DFT results

Formula, Space group, Functional, Result, experiment
olivine MgNiSiO4, -, r²SCAN+U, maximum phonon frequency 1057 cm⁻¹; zone-center wavenumber νLO of the highest longitudinal mode 1057 cm⁻¹; average phonon frequency ⟨ω⟩ 453 cm⁻¹; Debye temperature θD from the average phonon frequency 869 K; largest phonon DOS gap 185 cm⁻¹; zero-point vibrational energy 84.2 meV/atom, -
Zn2FeAl3O8, #166, r²SCAN+U, maximum phonon frequency 789 cm⁻¹; zone-center wavenumber νLO of the highest longitudinal mode 767 cm⁻¹; average phonon frequency ⟨ω⟩ 425 cm⁻¹; Debye temperature θD from the average phonon frequency 816 K; largest phonon DOS gap 0 cm⁻¹; zero-point vibrational energy 79.1 meV/atom, -
protoenstatite (magnesium metasilicate), -, r²SCAN, maximum phonon frequency 1158 cm⁻¹; average phonon frequency ⟨ω⟩ 496 cm⁻¹; Debye temperature θD from the average phonon frequency 952 K; largest phonon DOS gap 138 cm⁻¹; zero-point vibrational energy 92.3 meV/atom; specific heat capacity at constant volume cV (T = 298 K) 0.803 J g⁻¹ K⁻¹, "MgSiO3 (enstatite, Pbca): Debye temperature 731 K (from elastic constants, from room-temperature mean sound velocity)"
Cs4U(SCN)8, #85, r²SCAN+rVV10, maximum phonon frequency 2143 cm⁻¹; zone-center wavenumber νLO of the highest longitudinal mode 2143 cm⁻¹; average phonon frequency ⟨ω⟩ 430 cm⁻¹; Debye temperature θD from the average phonon frequency 825 K; largest phonon DOS gap 1196 cm⁻¹; zero-point vibrational energy 80.0 meV/atom, -